DFT results

* ScBr2I in C2/m, (001) biaxial strain, ε = +2.4%: r2SCAN (remark: doubtful) conduction-band effective mass 1.86 m0
* UCuSn in P63/mmc: r2SCAN electric field gradient Vzz at Cu 3.04 ×10²¹ V/m², copper electric field gradient (EFG) asymmetry parameter 0.04, unsigned quadrupole coupling constant (QCC) of Cu 16.2 MHz, highest zero-field quadrupole resonance frequency of the Cu nuclei 8.09 MHz, electric field gradient Vzz at Sn -1.50 ×10²¹ V/m², tin electric field gradient (EFG) asymmetry parameter 0.17
* ZrZn in Pm-3m, Cu substituting for Zn, 1 in 16: PBEsol electronic density of states near the Fermi level (within about 0.4 eV) 0.602 states/eV per atom
* Cd3CaF8 in Pm-3m: vdW-DF-cx volume per atom 13 Å^3/atom
* MgAs2 in I4_122: PBEsol orientationally averaged effective hole mass (harmonic average) 0.243 m0, isotropic shear modulus μ (Hill approximation) 16.39 GPa, Hill-averaged Young's modulus 43.42 GPa, elastic stiffness c11 46.49 GPa, elastic stiffness c12 37.32 GPa, elastic stiffness c13 31.58 GPa
* Hg3Tl2F8 in C2/m: r2SCAN with spin–orbit coupling r²SCAN energy gap with spin-orbit interaction 2.08 eV
* barium hexafluorotitanate (BaTiF6) in Cmme, fixed BaZrF6 cell: N12-SX computed smallest valence-to-conduction band gap at the same k-point 5.957 eV
* RbHgF3 in Pnma: DD-r2SCANH with spin-orbit coupling computed band gap 4.7 eV
* NiCuS4 in C2/c, sheet, 1 layer: rVV10 cleavage energy 0.3 J m-2
* face-centered cubic argon, pressurized to 8 GPa: TASK computed smallest valence-to-conduction band gap at the same k-point 13.62 eV; vs observed: Ar (solid, Fm-3m) at ambient pressure: band gap 14.17 eV (exciton absorption spectrum)
* NpLiRbO3 in Cmcm: r2SCAN shifted to the HSE06 gap zero-frequency electronic refractive index 1.91, optical dielectric constant 3.66, refractive index at a wavelength of 589 nm 2.00, Δn (long-wavelength limit) 0.326, optical anisotropy Δn (589 nm) 0.468, Abbe no. 9.1
* Ca4P2Te in I-42d: HSE06 computed lowest direct bandgap 2.48 eV